First-principles data

HfLi4GeO6 [C2] was studied in r²SCAN, where its electron effective mass along b equals 0.54 m_e, its effective mass of electrons normal to the (100) plane equals 0.56 m_e and its electron effective mass along c equals 1.6 m_e.
Within r2SCAN+rVV10, KSbH2Br8 [P-1] is found to have a m_e* at 3° from [011] of 0.59 m_e, a m_e* at 13° from [110] of 1.4 m_e and a m_e* at 8° from [1−11] of 2.5 m_e.
Mg3As2O8 [Cmce] was studied in r²SCAN, where its electron effective mass along b equals 0.39 m_e, its electron effective mass along c equals 0.43 m_e and its a-axis electron effective mass equals 0.44 m_e.
C13H13NO2 [Cc] was studied in r2SCAN+rVV10, where its electron effective mass m* along a direction tilted 4° from the reciprocal axis a* equals 3.8 m_e and its electron effective mass along a direction 4° from [001] equals 34 m_e.
Within r2SCAN+rVV10, Ca4BiNTe [Cmcm] is found to have an electron effective mass along c of 0.24 m_e, an a-axis electron effective mass of 0.25 m_e and an electron effective mass along b of 1.1 m_e.
ScI3O9 [R-3] was studied in r2SCAN+rVV10, where its in-plane (ab) electron effective mass equals 3.7 m_e and its electron effective mass along c equals 0.79 m_e.
CsPmCdTe3 (cesium promethium cadmium telluride) [Cmcm] was studied in r2SCAN+rVV10, where its a-axis electron effective mass equals 0.25 m_e, its electron effective mass along c equals 1.4 m_e and its electron effective mass along b equals 2.0 m_e.
Rb3CePu2S6 (rubidium cerium plutonium sulfide) [C2/m] was studied in r2SCAN+rVV10, where its electron effective mass along b equals 8.5 m_e and its a-axis electron effective mass equals 13 m_e.
Rb3CeU2S6 [C2/m] was studied in r2SCAN+rVV10, where its electron effective mass along b equals 0.30 m_e, its a-axis electron effective mass equals 0.31 m_e and its electron effective mass perpendicular to the ab plane equals 0.74 m_e.
C22H10O4 [P-1] was studied in r2SCAN+rVV10, where its m_e* at 24° from [110] equals 0.99 m_e, its m_e* at 18° from [1−1−1] equals 2.6 m_e and its m_e* at 13° from [1−11] equals 5.8 m_e.
Within r2SCAN+rVV10, BaP3 (barium phosphide) [P2_1/c] is found to have an electron effective mass along a direction 24° from [001] of 0.49 m_e, an electron effective mass along b of 1.8 m_e and an electron effective mass m* along a direction tilted 24° from the reciprocal axis a* of 1.8 m_e.
RbFe2AuCl8 [P-1] was studied in r2SCAN+U+rVV10, where its m_e* at 4° from [110] equals 14 m_e and its m_e* at 3° from [1−10] equals 50 m_e.